1. ordered Rb2S0.5Te0.5 (space group R-3m): DFT (PBEsol) volume of the unit cell (hexagonal axes, 18 atoms) 783.6 Å³
2. CaPtSbO6 (space group P-31c): DFT (r2SCAN) cell volume 236.5 Å³, number of atoms in the cell 18